{"formula": "monoclinic InAlO3", "sg": "Cm, monoclinic", "xc": "DFT (PBEsol)", "conventional cell volume [Å³]": 231.5, "number of atoms in the cell": 20}
{"formula": "tetragonal NiCuAl2", "sg": "P4/mmm, tetragonal", "xc": "DFT (PBEsol)", "conventional cell volume [Å³]": 49.09, "number of atoms in the cell": 4}
{"formula": "CoAl6", "sg": "Cmcm", "xc": "r2SCAN meta-GGA", "conventional cell volume [Å³]": 410.2, "number of atoms in the cell": 28}
{"formula": "hcp Cd", "xc": "SevenNet-0 (machine-learned potential)", "conventional cell volume (2 atoms) [Å³]": 45.94, "volume per atom [Å³]": 22.97}